Computed values

Crystal & Symmetry & Case & Theory & Result \\
\hline
NaCoPO4 & P21/c & - & r2SCAN+U shifted to the HSE06 gap & static refractive index n(0) 1.57; high-frequency dielectric constant 2.47; 589 nm refractive index 1.59; birefringence in the long-wavelength limit 0.001; Δn at 589 nm 0.002; Abbe number (νd) 52 \\
U2Rh2Sn & P4/mbm & +1.5% (001) biaxial strain & PET-OMat-S (machine-learned potential) & mean atomic volume 20.9 Å3/atom \\
Mn2TiAl & Fm-3m & double counting: fixed, bands: pbesol, kelvin: 600 & PBEsol+DMFT at 600 K with a fixed double counting, paramagnetic & energy gap from paramagnetic DMFT 0.0 eV; ratio of the DMFT effective mass to the band mass 3.52; DMFT Sommerfeld coefficient per mole of formula units 61.9 mJ/(mol K²); largest screened local moment along one axis from paramagnetic DMFT 1.81 μ_B; largest equal-time local moment along one axis in DMFT 2.60 μ_B \\
MgRhPt6 & P4/mmm & - & r²SCAN & orbital-resolved DOS at EF for Rh 4d (eV⁻¹ per Rh atom) 1.99; orbital-resolved DOS at EF for Pt 5d (eV⁻¹ per Pt atom) 1.09 \\